DFT results

formula	space group	case	lab value	theory	remark	result
Mg3TeSe2	Immm	-	-	r2SCAN+rVV10	-	density 4.47 g/cm³; energy above competing phases 42 meV/atom; cohesive energy 3.51 eV/atom
thallium plutonium fluoride Tl2PuF6	P4_2/mnm, tetragonal	-	-	r²SCAN	-	density 6.23 g/cm³
Be4P4Si	P-42m, tetragonal	-	-	SCAN	-	density 2.37 g/cm³
iridium oxide IrO3	R-3c, rhombohedral	-	-	r²SCAN	-	density 9.37 g/cm³; energy above competing phases 110 meV/atom; cohesive energy 4.52 eV/atom; states at Fermi level 0.44 per eV per atom
hafnium titanium carbide HfTi2C3	P3m1, trigonal	-	-	r²SCAN	-	density 6.584 g/cm³; mean distance to the nearest neighbour 2.110 Å; lattice constant a 3.696 Å; lattice constant c 13.23 Å; mean distance from the Ti site to its 4 nearest neighbours 2.126 Å
glassy Ge–Se (6 at.% Ge and 94 at.% Se)	-	-	-	r2SCAN+rVV10	a learned potential made the glass	density 4.16 g/cm³
Sm3Co2Ge3	Cmcm	-	-	PBEsol	-	density 8.46 g/cm³; energy above competing phases 32 meV/atom; states at Fermi level 0.72 per eV per atom
Cu2CoTi3(PO4)6	P1	-	-	r2SCAN+U	-	density 3.44 g/cm³
strontium nickel zinc antimonide Sr3NiZn2Sb4	Cm, monoclinic	-	-	r²SCAN	-	density 5.72 g/cm³; energy above competing phases 117 meV/atom; cohesive energy 3.03 eV/atom; states at Fermi level 0.26 per eV per atom
Co3RhIn4 intermetallic	Im-3m, cubic	-	-	r²SCAN	-	density 9.65 g/cm³; energy above competing phases 188 meV/atom; cohesive energy 3.66 eV/atom; states at Fermi level 0.36 per eV per atom
3C-CSi	F-43m, cubic	-	density 3.22 g/cm³ (β, face-centered cubic, X-ray density), cohesive energy 6.15 eV per atom (zincblende)	r²SCAN	-	density 3.22 g/cm³; energy above competing phases -294 meV/atom; cohesive energy 6.44 eV/atom
HfPtCo2Ni2 intermetallic	Imm2, orthorhombic	superlattice with 1/1 periodicity	-	PBEsol	-	density 13.57 g/cm³; mean distance to the nearest neighbour 2.470 Å; lattice constant a 4.642 Å; lattice constant b 4.758 Å; lattice constant c 6.745 Å; mean distance from Ni to its 6 nearest neighbours 2.371 Å
potassium sodium aluminum fluoride K2NaAlF6	Fm-3m, cubic	-	density 3.002 g/cm³ (elpasolite, calculated from X-ray cell)	r²SCAN	-	density 3.04 g/cm³; energy above competing phases -47 meV/atom; cohesive energy 4.64 eV/atom
zinc niobium telluride Zn2Nb2Te5	P1, triclinic	-	-	r2SCAN+rVV10	-	density 6.62 g/cm³; energy above competing phases 67 meV/atom; cohesive energy 3.75 eV/atom; states at Fermi level 0.18 per eV per atom
glassy LaTaHfOx (La:Ta:Hf = 85:9:6)	-	-	-	r2SCAN+rVV10	a learned potential made the glass	density 6.55 g/cm³
glassy Ge–Te–Se (28 at.% Ge, 26 at.% Te and 46 at.% Se)	-	-	-	r2SCAN+rVV10	a learned potential made the glass	density 4.675 g/cm³; Young's modulus 16.891 GPa; mean coordination 2.590; mean bond length 2.482 Å; formation energy -0.108 eV/atom